Calculated properties

Within r2SCAN, La2 Mg1 Pd1 (space group P4/mmm) is found to have a unit cell volume (Z = 1) of 112.5 Å³. BaSiF6 (space group Fm-3m) was studied in r2SCAN, where its volume of the unit cell (Z = 4) equals 628.5 Å³. Within r²SCAN+rVV10, Br2 Sn1 (space group Pnma) is found to have a unit-cell volume of 394.8 Å³ and a number of formula units Z of 4. Cl8 Fe1 K6 (space group Immm) was studied in r²SCAN+U+rVV10, where its volume of the unit cell equals 924.0 Å³, its number of formula units Z equals 2 and its volume per atom equals 30.80 Å³. Within PET-OMAD-S (machine-learned potential), WSe3 (space group Pm-3m) is found to have a unit cell volume (4 atoms) of 116.6 Å³. Sb1 Sc2 Te2 Y1 (space group P63/mmc) was studied in r2SCAN, where its unit cell volume (Z = 2) equals 323.3 Å³. Ru was studied in optB86b-vdW, where its cell volume (2 atoms) equals 27.12 Å³ and its volume per atom equals 13.56 Å³. Within SCAN+rVV10, Bi2 Br5 I1 (space group P1) is found to have a volume of the unit cell (8 atoms) of 291.9 Å³.